Formula & Symmetry & Theory & Electronic specific heat coefficient [mJ/(mol K²)] \\
\hline
tetragonal Ti2Ag & I4/mmm, #139 & PBEsol+DMFT & 5.211 \\
monoclinic CrV3P4 & Pm, #6 & PBEsol+DMFT & 13.920 \\
orthorhombic ZrTi3Fe2As3 & Amm2, #38 & PBEsol+DMFT & 61.245 \\
tetragonal Ru4Co5 & I4/mmm, #139 & PBEsol+DMFT & 54.315 \\